DFT results

When Ca1 Sn4 Tl1 (space group Immm, No. 71) is calculated with PET-OMat-S (machine-learned potential) (remark: doubtful: it relaxed to a cell whose proportions differ from the given one's by over 8%), the volume of the unit cell (Z = 2) is 346.6 Å³ and the volume per atom is 28.88 Å³. When In1 Li2 Sr3 (space group P-3m1, No. 164) is calculated with r2SCAN, the volume of the unit cell is 428.3 Å³ and the number of formula units Z is 2. We ran PET-OMAD-S (machine-learned potential) on La2 Rh2 Zn1 (space group C2/c, No. 15) and found that its volume of the unit cell (Z = 4) is 425.5 Å³. We ran HSE06+D3 on Hf1 S2 Se1 (space group P2<sub>1</sub>/m, No. 11) and found that its volume of the unit cell is 166.2 Å³ and its number of atoms in the cell is 8. When Al3 Pd4 Ti1 (space group R-3m, No. 166) is calculated with PBEsol, the volume of the unit cell (hexagonal axes) is 346.2 Å³, the number of formula units Z is 3 and the volume per atom is 14.42 Å³. When Ca1 Cd1 F6 Rb2 (space group Pmc2<sub>1</sub>, No. 26) is calculated with r2SCAN, the volume of the unit cell is 346.4 Å³ and the number of atoms in the cell is 20. When Ag4 Al1 Ga3 Te8 (space group P-4, No. 81) is calculated with r²SCAN+rVV10, the volume of the unit cell (16 atoms) is 482.7 Å³. We ran vdW-DF-cx on Se1 Te1 W1 (space group P-3m1, No. 164) and found that its volume of the unit cell is 134.5 Å³ and its number of atoms in the cell is 6. When NiSeTe (space group P213) is calculated with BEEF-vdW, the volume of the unit cell is 243.3 Å³ and the number of formula units Z is 4. We ran PBEsol on AlIn4GaP4As2 (space group Cm) and found that its volume of the unit cell is 588.2 Å³ and its number of atoms in the cell is 24. When O6 Pb2 S1 Se1 (space group Pm, No. 6) is calculated with PBEsol, the volume of the unit cell (10 atoms) is 150.2 Å³ and the volume per atom is 15.02 Å³. We ran PBEsol on Au3InSb2 (space group Cmcm) and found that its volume of the unit cell is 545.9 Å³, its number of formula units Z is 4 and its volume per atom is 22.74 Å³.